First-principles data

crystal & symmetry & theory & remark & result \\
\hline
oxygen & C2/m & rev-vdW-DF2 & - & cell volume V (16 atoms) 188.5 Å³ \\
Al₂GaN₃ & Imm2 & PET-MAD-S 1.6+D3(BJ) (machine-learned potential) & - & cell volume V 127.8 Å³; number of atoms in the cell 12 \\
Al₃Co & R3̄m & EAM (force field) & - & cell volume V (hexagonal axes) 168.9 Å³; number of formula units Z 3 \\
Ca₆N₂Te₃ & I4/mmm & r2SCAN+rVV10 & - & cell volume V (Z = 2) 562.5 Å³ \\
defect chalcopyrite cadmium gallium telluride & - & PET-OMAD-S (machine-learned potential) & - & cell volume V 438.5 Å³; number of atoms in the cell 14 \\
GaN₄Sc₂Y & Pmmm & DFT (PBEsol) & - & cell volume V (Z = 1) 92.80 Å³ \\
gallium niobate & I4̄m2 & hybrid DFT (HSE06) & - & cell volume V (12 atoms) 145.1 Å³; volume per atom 12.09 Å³ \\
Ba₂Se₄Si & P2₁/m & DFT (r2SCAN) & - & cell volume V 432.0 Å³; number of formula units Z 2 \\
GeHf₄Si₃ & P2/m & DFT (r2SCAN) & - & cell volume V 143.0 Å³; number of formula units Z 1; volume per atom 17.88 Å³ \\
Po₃Se & Im3̄m & hybrid DFT (HSE06) & - & cell volume V 260.9 Å³; number of formula units Z 2; volume per atom 32.61 Å³ \\
Be3Nb2N4 & P-6m2 & DFT (r2SCAN) & - & cell volume V (9 atoms) 77.31 Å³ \\
iron mononitride & F4̄3m & DFT (r2SCAN) & - & cell volume V (8 atoms) 87.36 Å³ \\
NbO₈Sc₂Ta & P2 & MACE-MPA-0+D3(BJ) (machine-learned potential) & - & cell volume V 141.5 Å³; number of formula units Z 1; volume per atom 11.79 Å³ \\
InSr & C2/m & DFT (r2SCAN) & - & cell volume V 292.7 Å³; number of atoms in the cell 8 \\
Hg3STe2 & Cmc21 & DFT (PBEsol) & - & cell volume V 747.3 Å³; number of formula units Z 4 \\
Fe₄O₅ & Cmcm & r2SCAN+U & - & cell volume V 361.4 Å³; number of formula units Z 4 \\
aluminum diboride & P6/mmm & DFT-LDA & - & cell volume V (Z = 1) 24.74 Å³ \\
CoAlCl6 & C2/m & optB88-vdW & - & cell volume V 662.4 Å³; number of atoms in the cell 32 \\
platinum diselenide & P3̄m1 & DFT (PBE) & it relaxed far from the starting structure & cell volume V 79.20 Å³; number of formula units Z 1; volume per atom 26.40 Å³ \\
Cu₈Li₃Y & P3m1 & DFT (r2SCAN) & - & cell volume V 169.8 Å³; number of atoms in the cell 12 \\
IrO₄Ta & Cmmm & revPBE & - & cell volume V (12 atoms) 139.8 Å³; volume per atom 11.65 Å³ \\
GaInS₂ & Cm & r2SCAN+rVV10 & - & cell volume V (8 atoms) 191.5 Å³; volume per atom 23.94 Å³ \\
Cl₆MnRe & R3̄ & r2SCAN+U & - & cell volume V (hexagonal axes) 545.5 Å³; number of formula units Z 3 \\
FeCoMnNi & P4mm & DFT (PBE) & - & cell volume V (Z = 1) 47.57 Å³; volume per atom 11.89 Å³ \\